triclinic C₁₀H₁₉N₂O₅P (P1̄) | r2SCAN+rVV10 | energy above the hull (EAH): 175 meV per atom | cohesive energy: 4.48 eV per atom | density: 1.52 g/cc
NaC10NF14 (P-1) | r2SCAN+rVV10 | energy above the hull (EAH): 273 meV per atom | cohesive energy: 4.90 eV per atom | density: 2.41 g/cc
triclinic bismuth orthotantalate (P1̄) | r2SCAN | energy above the hull (EAH): 9 meV per atom | cohesive energy: 6.02 eV per atom | density: 9.22 g/cc | E_form (SOC): -2.332 eV per atom; vs experiment: BiTaO4 (phase not stated): density = 9.149 g/cm³ (from XRD lattice parameters)
triclinic CsH₂I₃ (P1̄) | r2SCAN+rVV10 | energy above the hull (EAH): 47 meV per atom | cohesive energy: 2.23 eV per atom | density: 4.12 g/cc | E_form (SOC): -0.579 eV per atom
LaCe2UO8 (Pmmm) | r2SCAN+U | energy above the hull (EAH): 22 meV per atom | density: 7.91 g/cc
orthorhombic HgMg₃O₄ (Cmmm) | r2SCAN | energy above the hull (EAH): 171 meV per atom | cohesive energy: 4.28 eV per atom | density: 6.52 g/cc | E_form (SOC): -2.158 eV per atom
tetragonal Ba₂Bi (P4/nmm) | r2SCAN+rVV10 | energy above the hull (EAH): 25 meV per atom | cohesive energy: 3.34 eV per atom | density: 6.06 g/cc | E_form (SOC): -0.987 eV per atom
CaMgMnF6 (P-31c) | r2SCAN+U | energy above the hull (EAH): 75 meV per atom | density: 3.38 g/cc
BaTiO3 (P-3m1) | r2SCAN | energy above the hull (EAH): 35 meV per atom | cohesive energy: 6.42 eV per atom | density: 5.81 g/cc; vs experiment: BaTiO3 (tetragonal, P4mm): density = 6000 kg/m³
monoclinic AgBr₄IPb₂ (C2/m) | r2SCAN+rVV10 | energy above the hull (EAH): 29 meV per atom | cohesive energy: 2.92 eV per atom | density: 6.66 g/cc | E_form (SOC): -0.757 eV per atom
monoclinic Na₂NpPbS₄ (P2/m) | r2SCAN | energy above the hull (EAH): 20 meV per atom | cohesive energy: 4.10 eV per atom | density: 5.29 g/cc | E_form (SOC): -1.418 eV per atom
ilmenite-type calcium tin oxide | r2SCAN | energy above the hull (EAH): 13 meV per atom | cohesive energy: 5.26 eV per atom | density: 5.14 g/cc | E_form (SOC): -2.482 eV per atom; vs experiment: CaSnO3 (perovskite type, Pnma): density = 5.572 g/cm³ (X-ray cell volume)
orthorhombic La₂PuS₅ (Pnma) | r2SCAN | energy above the hull (EAH): 0.0 meV per atom | cohesive energy: 5.54 eV per atom | density: 6.04 g/cc | E_form (SOC): -2.314 eV per atom
monoclinic CsS₄SiY (P2₁) | r2SCAN+rVV10 | energy above the hull (EAH): 0.0 meV per atom | cohesive energy: 4.87 eV per atom | density: 3.39 g/cc; vs experiment: CsS4SiY (orthorhombic): density = 3.389 g/cm³ (calculated from X-ray cell)
monoclinic AgCl₆Cs₂V (C2/m) | r2SCAN+U+rVV10 | energy above the hull (EAH): 0.0 meV per atom | density: 3.79 g/cc
monoclinic BiCl₆In (C2) | r2SCAN+rVV10 | energy above the hull (EAH): 17 meV per atom | cohesive energy: 2.96 eV per atom | density: 3.88 g/cc | E_form (SOC): -1.273 eV per atom
trigonal BrCl₃H₂U₂ (P3m1) | r2SCAN+rVV10 | energy above the hull (EAH): 15 meV per atom | cohesive energy: 4.38 eV per atom | density: 6.26 g/cc | E_form (SOC): -1.587 eV per atom
Ba3U2NpO9 (P-3m1) | r2SCAN+U | energy above the hull (EAH): 49 meV per atom | density: 7.92 g/cc
triclinic F₆InPd (P1̄) | r2SCAN | energy above the hull (EAH): 50 meV per atom | cohesive energy: 3.56 eV per atom | density: 5.13 g/cc
Ag5SbSe4 (Cmc21) | r2SCAN | energy above the hull (EAH): 0.0 meV per atom | cohesive energy: 2.88 eV per atom | density: 6.87 g/cc | E_form (SOC): -0.172 eV per atom
orthorhombic Se₄SrY₂ (Pnma) | r2SCAN+rVV10 | energy above the hull (EAH): 0.0 meV per atom | cohesive energy: 5.34 eV per atom | density: 5.01 g/cc; vs experiment: density = 5 g/cm³ (CaFe2O4 type, X-ray density)
paranatrolite (Na₂Al₂Si₃O₁₀·3H₂O) | r2SCAN | energy above the hull (EAH): 28 meV per atom | cohesive energy: 5.16 eV per atom | density: 2.29 g/cc; vs experiment: Na2Al2Si3O10(H2O)3 (paranatrolite): density = 2.2 g/cm³ (calculated from X-ray cell)
cubic I₄K₁₂O₃S (Im3̄m) | r2SCAN+rVV10 | energy above the hull (EAH): 36 meV per atom | cohesive energy: 2.83 eV per atom | density: 2.76 g/cc | E_form (SOC): -1.403 eV per atom
Y2Se3 (Fddd) | r2SCAN+rVV10 | energy above the hull (EAH): 0.0 meV per atom | cohesive energy: 5.55 eV per atom | density: 4.82 g/cc; vs experiment: density = 5.13 g/cm³
orthorhombic Ag₃RbTb₂Te₅ (Cmcm) | r2SCAN+rVV10 (remark: 4f levels left out) | energy above the hull (EAH): 0.0 meV per atom | density: 6.83 g/cc | E_form (SOC): -1.026 eV per atom
rhombohedral F₆PuRb (R3̄) | r2SCAN+U | energy above the hull (EAH): 0.0 meV per atom | density: 5.41 g/cc
monoclinic Bi₃CmS₆ (P2₁/m) | r2SCAN+rVV10 | energy above the hull (EAH): 10 meV per atom | cohesive energy: 3.93 eV per atom | density: 6.99 g/cc | total moment μ_tot: 0.00 μB per formula unit | E_form (SOC): -0.801 eV per atom
cubic CdF₆K₂Pd (Fm3̄m) | r2SCAN | energy above the hull (EAH): 40 meV per atom | cohesive energy: 3.59 eV per atom | density: 4.18 g/cc
rhombohedral Ac₂I₂Pb (R3̄m) | r2SCAN+rVV10 | energy above the hull (EAH): 0.0 meV per atom | cohesive energy: 4.10 eV per atom | density: 6.86 g/cc | E_form (SOC): -1.372 eV per atom
monoclinic Cl₆LiRe (C2/m) | r2SCAN+rVV10 | energy above the hull (EAH): 27 meV per atom | cohesive energy: 3.33 eV per atom | density: 3.54 g/cc | E_form (SOC): -1.146 eV per atom
tetragonal Ag₂S₂Sr (I4₁/amd) | r2SCAN | energy above the hull (EAH): 5 meV per atom | cohesive energy: 3.74 eV per atom | density: 5.11 g/cc
triclinic antimony thiophosphate (P1̄) | r2SCAN+rVV10 | energy above the hull (EAH): 0.0 meV per atom | cohesive energy: 3.43 eV per atom | density: 3.03 g/cc | E_form (SOC): -0.314 eV per atom